Simulation summary

- Cu2SnS3 (Cc): DFT-r2SCAN colour CIELAB (L*) 57, colour CIELAB (a*) 6, colour CIELAB (b*) -2, colour CIELAB (C*) 6
- orthorhombic Mg$_3$Cu (#62): DFT-r2SCAN colour CIELAB (L*) 93, colour CIELAB (a*) 0.00, colour CIELAB (b*) 0.00, colour CIELAB (C*) 0.00
- rhombohedral BiNbSe$_2$ (#166): DFT-r2SCAN colour CIELAB (L*) 77, colour CIELAB (a*) 2, colour CIELAB (b*) 6, colour CIELAB (C*) 7
- tetragonal Y$_3$NiRh$_2$ (#123): DFT-r2SCAN colour CIELAB (L*) 71, colour CIELAB (a*) 7, colour CIELAB (b*) 6, colour CIELAB (C*) 10